Within r²SCAN, OsAl2 (space group I4/mmm) is found to have a unit cell volume of 82.62 Å³, a number of formula units Z of 2 and a volume per atom of 13.77 Å³.

Pb2Ac2O7 (space group Fd-3m) was studied in r2SCAN+rVV10, where its conventional cell volume equals 1398 Å³, its number of formula units Z equals 8 and its volume per atom equals 15.89 Å³.

La4PSe2S (space group I4/mmm) was studied in vdW-DF3-opt1, where its cell volume equals 428.0 Å³, its number of atoms in the cell equals 16 and its volume per atom equals 26.75 Å³.

Within r²SCAN, SrBeGe2S6 (space group I4/mcm) is found to have a unit cell volume of 957.6 Å³ and a number of atoms in the cell of 40.

HgCd2Te3 (space group Cc) was studied in HSE06, where its unit cell volume (Z = 4) equals 848.2 Å³.

Zr2Pd9Sb (space group P4/mmm) was studied in r²SCAN, where its volume of the conventional unit cell (12 atoms) equals 193.0 Å³.

K3Ag3As2 (space group R-3m) was studied in MACE-MPA-0 (machine-learned potential), where its unit cell volume (hexagonal axes) equals 686.6 Å³ and its number of formula units Z equals 3.

Ga2Al7As9 (space group P63cm) was studied in r2SCAN+rVV10, where its conventional cell volume (36 atoms) equals 816.1 Å³.

Within r²SCAN, Na2Ba2O3 (space group I2_13) is found to have a unit cell volume of 549.6 Å³, a number of formula units Z of 4 and a volume per atom of 19.63 Å³.

Within r²SCAN, CaMgRh2O2 (space group Fmmm) is found to have a cell volume (Z = 8) of 684.9 Å³.

Within PBE, TaVN2 (space group P-6m2) is found to have a cell volume (Z = 1) of 39.57 Å³ and a volume per atom of 9.893 Å³.

Within LAK, Hg3STe2 (space group Imm2) is found to have a volume of the conventional unit cell of 411.4 Å³, a number of formula units Z of 2 and a volume per atom of 34.28 Å³.

Within RPBE, In3PAsSb (space group P3m1) is found to have a unit cell volume of 192.2 Å³ and a number of atoms in the cell of 6.

Within r²SCAN, bismuth(III) oxide (Bi2O3) (space group P4_2/n) is found to have a unit cell volume (20 atoms) of 340.8 Å³.

Within PBEsol, Ba2CaSe3 (space group P-3m1) is found to have a cell volume of 190.1 Å³ and a number of formula units Z of 1.

Sr2Co(SeO3)2Cl2 (space group P2_1/c) was studied in r2SCAN+U, where its volume of the conventional unit cell equals 426.4 Å³ and its number of formula units Z equals 2.

Mg2LuBiO6 (space group R3) was studied in MS0, where its volume of the unit cell (hexagonal axes) equals 361.0 Å³ and its number of formula units Z equals 3.

Pt4S6TeSe (space group Cm) was studied in r2SCAN+D3(BJ), where its conventional cell volume (24 atoms) equals 474.0 Å³ and its volume per atom equals 19.75 Å³.

LaPO3 (space group R3m) was studied in PBEsol, where its unit cell volume (hexagonal axes, Z = 3) equals 234.8 Å³.

Pm2TeS2 (space group P-3m1) was studied in r2SCAN+rVV10, where its unit cell volume equals 140.8 Å³ and its number of formula units Z equals 1.

TaNb2VN4 (space group Pmm2) was studied in PBEsol, where its volume of the conventional unit cell equals 81.04 Å³, its number of atoms in the cell equals 8 and its volume per atom equals 10.13 Å³.

2H-WSe2 (space group P63/mmc) was studied in GFN1-xTB (tight binding), where its unit cell volume equals 113.1 Å³ and its number of formula units Z equals 2.

Within PBEsol, BaCaZnBi2 (space group Cmc21) is found to have a unit-cell volume (Z = 4) of 640.0 Å³ and a volume per atom of 32.00 Å³.

Li3NpTi2Se6 (space group C2/m) was studied in r²SCAN, where its cell volume V (Z = 2) equals 503.0 Å³.